Calculated properties

r2SCAN+D3(BJ) run on orthorhombic SiC (No. 51) finished: unit cell volume = 84.29 Å³, number of atoms in the cell = 8, volume per atom = 10.54 Å³
r2SCAN meta-GGA run on hexagonal Na3La9O3(BO3)8 (No. 189) finished: unit cell volume (Z = 1) = 596.4 Å³, volume per atom = 12.69 Å³
r2SCAN meta-GGA run on monoclinic TlMoF4 (No. 5) finished: unit cell volume = 429.1 Å³, number of formula units Z = 4
HSE06 hybrid DFT run on trigonal Pb3HfMn2O9 (No. 164) finished: unit cell volume (Z = 1) = 180.6 Å³, volume per atom = 12.04 Å³
vdW-DF-cx run on t-Se finished: unit cell volume = 76.03 Å³, number of atoms in the cell = 3
r2SCAN meta-GGA run on hexagonal Mn2Ni12P7 (No. 174) finished: unit cell volume = 242.6 Å³, number of atoms in the cell = 21
r2SCAN meta-GGA run on cubic LiMnIrSb (No. 216) finished: unit cell volume = 246.2 Å³, number of atoms in the cell = 16
r2SCAN meta-GGA run on orthorhombic MgGe2O5 (No. 63) finished: unit cell volume = 338.3 Å³, number of formula units Z = 4
rev-vdW-DF2 run on orthorhombic Pd2PtAg (No. 65) finished: unit cell volume = 123.9 Å³, number of formula units Z = 2, volume per atom = 15.49 Å³
r2SCAN meta-GGA run on rhombohedral NaRaSc(BO3)2 (No. 148) finished: unit cell volume (hexagonal axes) = 865.3 Å³, number of formula units Z = 6
DFT (PBE) run on cubic Cu2AuAl (No. 216) finished: unit cell volume = 226.6 Å³, number of formula units Z = 4
TM run on cubic FrKGaAgCl6 (No. 216) finished: unit cell volume (40 atoms) = 1042 Å³
DFT (PBEsol) run on orthorhombic RuCu3 (No. 47) finished: unit cell volume = 47.92 Å³, number of formula units Z = 1
DFT (PBEsol) run on rhombohedral TlBiSeTe (No. 160) finished: unit cell volume (hexagonal axes) = 372.3 Å³, number of atoms in the cell = 12
DFT (PBEsol) run on orthorhombic Ti2VSi2Ge (No. 65) finished: unit cell volume (12 atoms) = 168.5 Å³
PET-OMat-S (machine-learned potential) run on Sc4ZrRh5 (P4/mmm) finished: unit cell volume = 171.3 Å³, number of atoms in the cell = 10